Ag2SrSi2 (I4/mmm) was studied in r2SCAN, where its main component V_zz of the EFG tensor at Sr equals 2.08 ×10²¹ V/m², its Sr-site field-gradient asymmetry parameter equals 0.00, its Sr quadrupolar coupling magnitude equals 15.4 MHz, its highest pure quadrupole resonance frequency of strontium equals 2.56 MHz, its main component V_zz of the EFG tensor at Ag equals -1.26 ×10²¹ V/m² and its Ag-site field-gradient asymmetry parameter equals 0.00.
Within r2SCAN+rVV10, Sn2BiTl3Te6 (C2/m) is found to have a DOS at the Fermi level (SOC included) of 0.52 per eV per atom.
a cubic Rb3AuO(110)/tetragonal Si3Ge(112) [diamond structure (110)] junction was studied in r2SCAN+rVV10, where its interface separation energy equals 0.561 J/m^2 and its minimum interfacial distance equals 3.58 Å.
TlSe-type GaInTe2 was studied in r2SCAN with spin–orbit coupling (remark: The undoped crystal's own electrons and holes change the coefficient by 10 μV/K or more up to 10²⁰ per cm³ at 300 K, up to 10²⁰ at 600 K and up to 10²⁰ at 900 K, and the second set's often at heavier doping and lower temperature too. Those values, of which some even have their sign reversed, hang on the overlap, and on giving electrons and holes the same relaxation time. r2SCAN can close a real gap. HSE06 gives these bands a gap of 0.05 eV), where its n_i at 300 K equals 2.6e+19 cm⁻³, its n_i at 600 K equals 5.7e+19 cm⁻³ and its n_i at 900 K equals 9.3e+19 cm⁻³.
Within r2SCAN+rVV10 with HSE06 band edges, I41/amd TiO2(112) on Pa-3 PtP2(110) is found to have a valence-band offset (TiO2 minus PtP2) of -2.66 eV and a conduction-band offset (TiO2 minus PtP2) of -0.824 eV.
ZnMg2Ca (Cmcm) was studied in r2SCAN, where its reflectivity for light of wavelength 450 nm equals 64 %, its reflectivity for light of wavelength 550 nm equals 69 %, its reflectivity for light of wavelength 633 nm equals 75 % and its reflectivity for light of wavelength 650 nm equals 76 %.
weberite-type TaDy3O7 (C2221) was studied in r2SCAN, where its index of refraction for a-polarized light equals 2.069, its refractive index for light polarized along the b axis equals 2.072 and its refractive index for light polarized along the c axis equals 2.028.
La2Mg (I4/mmm) was studied in PBEsol, where its electronic density of states near the Fermi level (within about 0.2 eV) equals 1.188 states/eV per atom, its avg. Fermi velocity v_F equals 3.476 10⁵ m/s, its isotropically averaged Drude plasma energy equals 4.348 eV, its in-plane Drude plasma frequency equals 4.676 eV, its c-axis Drude plasma frequency equals 3.604 eV and its orientationally averaged ρλ figure of merit equals 11.74 10⁻¹⁶ Ω m².
Within HSE03, SrNa2Se2 (P-3m1) is found to have an electron effective mass m* of 0.24 m_0.
AuCuZr4 (P4/mmm) was studied in r2SCAN, where its resistivity–mean free path product along the worst axis equals 26.7 ×10⁻¹⁶ Ω m².
Within r2SCAN, In/CdS(10-10) is found to have an interfacial energy γ of -0.110 J/m^2.
NbBiPb2O6 (C2/m) was studied in PBEsol, where its volume per atom equals 14.8 Å3/atom.
Dy on Mg's site in Mg2GaPN4 (Pmn21) (in the growth that favours it most) was studied in r2SCAN with HSE06 band edges (remark: further charges may be stable), where its defect formation energy with E_F halfway between the VBM and CBM equals 1.31 eV.
A substitutional Bi atom adjacent to a substitutional Sn atom in elemental silicon-I was studied in r2SCAN, where its complex binding energy ((Bi_Si-Sn_Si)[+] from Bi_Si[+] + Sn_Si[0], energy cost of separating the pair) equals 0.00 eV.
VB2F8 (C2/c) was studied in r2SCAN+U, where its avg. spin mag. moment per V (own + induced) equals 3 μ_B.
Within HSE06, the N–vacancy pair moving on the O sublattice in magnesium monoxide (Fm-3m) (rock-salt, q=+1) is found to have a migration barrier in all three dimensions of 2.46 eV and a maximum saddle-point energy of jumps in which the solute moves of 2.46 eV.